Calculated properties

Q: What does hybrid DFT (HSE06) give for tetragonal NaFeS$_2$ in P$\bar{4}$m2?
A: The calculated E$_g$^dir is 2.37 eV.

Task: estimate the r2SCAN + SOC result for holes in Rb2O2H2SeCl4 in Cmc21.
Answer: maximum power factor per unit relaxation time (PF/τ) at 300 K 8.6 ×10¹⁰ W/(m K² s), maximum power factor per unit relaxation time (PF/τ) at 600 K 17 ×10¹⁰ W/(m K² s) and maximum power factor per unit relaxation time (PF/τ) at 900 K 19 ×10¹⁰ W/(m K² s)

Task: estimate the r2SCAN with HSE06 band edges result for a missing H atom (v$_{\mathrm{H}}$) in monoclinic potassium germyl (KGeH$_3$) in P2$_1$/m (site multiplicity 2, Wyckoff letter e, coordinates 0.72 0.25 0.84) (remark: From another starting structure this defect rearranged the whole cell, so a lower form exists, its energies are upper limits, and its levels may be wrong).
Answer: trap level E$_t$ − E$_v$ (+/0) 0.77 eV, trap depth E$_c$ − E$_t$ (+/0) 2.34 eV, trap level E$_t$ − E$_v$ (0/−) 2.20 eV and trap depth E$_c$ − E$_t$ (0/−) 0.92 eV

Task: estimate the r2SCAN+rVV10 with the gap of HSE06, with independent particles result for BeCdSn2As4 in I-42m.
Answer: film k at 365 nm 1.26 and index of refraction of the film at 365 nm 3.77

Task: estimate the PBEsol+DMFT at 600 K result for orthorhombic Zn$_3$V$_2$N$_5$ in Cmc2$_1$ (double counting: following, bands: pbesol, kelvin: 600).
Answer: minimum of the magnetic-ion character at the VBM and at the CBM (DMFT, 0 if gapless or if the gap is set by a wide band) 0.00 %

Task: estimate the r2SCAN+U result for tetragonal LiMg$_2$MnO$_4$ in I$\bar{4}$m2.
Answer: manganese site moment 3.45 Bohr magnetons

Q: What does hybrid DFT (HSE06) give for Gd substituting for Ag (Gd$_{\mathrm{Ag}}$) in tetragonal AgCu$_2$NbSe$_4$ in P$\bar{4}$2m (remark: 4f levels left out)?
A: The trap level E$_t$ − E$_v$ (2+/+) is 0.62 eV, the trap depth E$_c$ − E$_t$ (2+/+) is 1.40 eV, the trap level E$_t$ − E$_v$ (+/0) is 1.24 eV, the trap depth E$_c$ − E$_t$ (+/0) is 0.78 eV, the trap level E$_t$ − E$_v$ (0/−) is 1.96 eV and the trap depth E$_c$ − E$_t$ (0/−) is 0.05 eV.

Task: estimate the DFT (r2SCAN) result for triclinic PdInF$_6$ in P$\bar{1}$ (temp. 300 K).
Answer: force from third-order IFCs as % of that from second-order IFCs at classical thermal displacements 21, percentage share of four-phonon interactions in the scattering of heat-conducting phonons 12 and off-diagonal contribution to lattice thermal conductivity in percent 6

Task: estimate the DFT (r2SCAN) result for monoclinic Nb$_3$VAs$_4$Te$_4$ in C2 (under 4 GPa pressure).
Answer: largest V–ligand distance in the first coordination shell 3.074 Å and ΔV/V$_0$ -4.370 %

Q: What does r2SCAN+rVV10 give for tetragonal YBiOSe$_2$ in P4/nmm?
A: The mean net atomic charge of Y from Bader analysis is 2.17 e, the mean net atomic charge of Bi from Bader analysis is 1.11 e, the mean net atomic charge of O from Bader analysis is -1.42 e and the mean net atomic charge of Se from Bader analysis is -0.93 e.

Q: What does DFT (r2SCAN) give for triclinic CsMg$_6$Al$_5$Te$_{14}$ in P1?
A: The bulk modulus is 26 GPa.

Q: What does r2SCAN+rVV10 give for tetragonal La$_5$AgTe$_8$ in I$\bar{4}$?
A: The VBM-referenced center of mass of the occupied Te 5s partial DOS is -10.36 eV, the Te 5p PDOS per atom integrated over occupied states is 4.5 and the VBM-referenced center of mass of the occupied Te 5p partial DOS is -2.02 eV.

Q: What does DFT (r2SCAN) give for monoclinic ScPd$_3$Ge$_2$ in C2/m?
A: The plasma frequency is 2.72 eV, the square root of the mean-square Fermi velocity is 2.98 ×10⁵ m/s, the bulk resistivity × electron mean free path is 22.9 ×10⁻¹⁶ Ω m², the minimum plasma frequency is 2.08 eV, the maximum plasma frequency is 3.30 eV and the ρλ along the most favorable axis is 16.2 ×10⁻¹⁶ Ω m².

Task: estimate the rev-vdW-DF2 result for 1T-hafnium diselenide.
Answer: volume per atom 24.9 Å^3/atom

Task: estimate the DFT (r2SCAN) result for rhombohedral HfNbC$_2$ in R3m.
Answer: volume per atom 12.1 Å^3/atom

Q: What does DFT (r2SCAN) give for tetragonal HfZr$_2$Pt$_9$ in P4/mmm (remark: metallic, and in good metals electrons carry most of the heat)?
A: The K/μ is 2.15, the P-wave velocity V$_P$ is 4.68 km/s, the transverse acoustic velocity is 2.51 km/s, the mean sound speed is 2.80 km/s, the θ$_D$ is 330 K and the minimal lattice thermal conductivity (k$_{min}$) is 0.84 W/m·K.

Task: estimate the HSE12s result for rhombohedral lanthanum ferrite (remark: doubtful).
Answer: calculated band-gap energy 3.05 eV

Task: estimate the DFT (r2SCAN) result for the Si(111)/CoAl interface.
Answer: interfacial energy 0.80 J/m2

Q: What does vdW-DF3-opt2 give for cubic Zn$_4$OTe$_3$ in P$\bar{4}$3m (+3% (001) biaxial strain) (remark: doubtful)?
A: The electronic density of states near the Fermi level (within about 0.2 eV) is 0.227 states/eV per atom.

Q: What does a model fitted to full electron-phonon transport (PBEsol, on bands fitted to HSE06's, with spin-orbit coupling) give for tetragonal SrCu$_2$O$_2$ in I4$_1$/amd (carriers: both)?
A: The maximum n-type power factor (direction-averaged, from a model fitted to full matrix elements) is 4.6 μW/(cm K²).

Task: estimate the r2SCAN+U result for monoclinic sodium iron double molybdate (NaFeMo$_2$O$_8$) in C2/c.
Answer: mean atoms-in-molecules (AIM) basin volume for Na 9.1 Å3, mean atoms-in-molecules (AIM) basin volume for Fe 7.4 Å3, mean atoms-in-molecules (AIM) basin volume for Mo 10.9 Å3 and mean atoms-in-molecules (AIM) basin volume for O 17.0 Å3

Q: What does r2SCAN+U give for Ni(SeO3)2 in P21/c?
A: The C$_{44}$ is 67.4 GPa, the C$_{55}$ is 46.2 GPa, the C$_{66}$ is 30.9 GPa, the C$_{15}$ is 9.0 GPa, the C$_{25}$ is 2.9 GPa and the C$_{35}$ is 3.0 GPa.

Q: What does DFT (r2SCAN) give for cubic Nb$_6$FePt in Pm$\bar{3}$?
A: The C$_{11}$ is 382 GPa, the C$_{12}$ is 104 GPa and the C$_{44}$ is 70.9 GPa.

Q: What does HSE06 + SOC give for electrons in KMgH3 in Pm-3m?
A: The maximum power factor per unit relaxation time (PF/τ) at 300 K is 2.5 ×10¹⁰ W/(m K² s), the maximum power factor per unit relaxation time (PF/τ) at 600 K is 6.9 ×10¹⁰ W/(m K² s) and the maximum power factor per unit relaxation time (PF/τ) at 900 K is 12 ×10¹⁰ W/(m K² s).

Q: What does hybrid DFT (HSE06) give for β-MnO2 in P42/mnm?
A: The formation energy per atom is -1.63 eV/atom.
As measured, it has a formation enthalpy of -520 kJ/mol (pyrolusite, 298 K).

Q: What does DFT (r2SCAN) give for a single nickel impurity atom in Heusler MgPd$_2$Sb (remark: it replaces Pd; with a chemical potential of -0.49 eV for the replaced atom)?
A: The heat of solution ΔH$_{sol}$ from the pure element is 0.41 eV.

Task: estimate the TASK result for tetragonal Hf$_2$SiGeO$_8$ in I$\bar{4}$m2.
Answer: calculated E$_g$ (direct) 6.814 eV

Task: estimate the DFT (r2SCAN) result for tetragonal InAlTe$_2$ in I4/mcm.
Answer: calculated band-gap energy 0.16 eV

Task: estimate the r2SCAN+U result for a chemically disordered alloy of In$_2$V$_{0.125}$Ti$_{0.875}$O$_5$ in Pnma.
Answer: volume per atom 11.9 Å^3/atom

Q: What does r2SCAN shifted to the HSE06 gap give for rhombohedral Li$_4$Dy$_3$BiS$_8$ in R$\bar{3}$m?
A: The n$_o$(589 nm) is 2.66 and the n$_c$(589 nm) is 2.52.

Q: What does r2SCAN+rVV10 give for monoclinic SiSeS in P2$_1$/c (temp. 300 K)?
A: The median phonon MFP for thermal transport is 21 nm, the v$_{median}$ of heat-carrying phonons is 1.9 km/s and the median lifetime of heat-carrying phonons is 11 ps.

Task: estimate the the study of doping limits (r2SCAN, against HSE06's band edges) result for orthorhombic CaPdO$_3$ in Pnma.
Answer: Fermi-level limit for hole doping, measured upward from the top of the valence band 0.52 eV and depth of the n-type pinning level below the bottom of the conduction band -0.83 eV